ordered GeS$_{0.5}$Se$_{0.5}$, neutral vacant Se site in a sheet, 32-atom host supercell by PBE0@PBE → CBM depth below vacuum 3.02 eV